DFT results

compound; theory; remark; valence offset (film less substrate) [eV]; conduction offset (film less substrate) [eV]
cubic YN (100) on top of tetragonal Ca2ZnN2 (001); r2SCAN+rVV10 with HSE06 band edges; -; 0.04; -0.49
P-4m2 Si3Ge(112) [diamond structure (110)] on Fm-3m CsH(110); r2SCAN+rVV10 with HSE06 band edges; -; 1.71; -0.68
tetragonal CuInSe2 (110) on top of cubic CuI (110); r2SCAN+rVV10 with HSE06 band edges; not checked against measurements; 0.05; -1.76
hexagonal MoSe2 (0001) on top of cubic BN (110); r2SCAN+rVV10 with HSE06 band edges; -; 2.68; -1.71